At the HSE06 hybrid DFT level, the point defect Cr_Si in α-silicon nitride (Wyck. 6c, x/a = 0.08, y/b = 0.51, z/c = 0) shows a ZPL position for electron capture by a center of charge 0 of 3.19 eV, a Franck-Condon shift dFC for capture of an electron by a center of charge 0 of 0.90 eV, a lower limit of the Huang-Rhys parameter for electron capture at q = 0 of 8.4, a classical energy barrier to non-radiative electron capture by the defect in charge state 0 of 1.44 eV, a photoluminescence peak energy for radiative recombination of a conduction-band electron with the defect in charge state 0 of 2.28 eV and a luminescence band width at 300 K for capture of an electron by the defect with charge 0 of 0.74 eV.